Simulation summary

Formula, Space group, Theory, Cell volume [Å³], Number of formula units Z
CdHgSTe, "P3m1, No. 156", SevenNet-l3i5 (machine-learned potential), 125.9, 1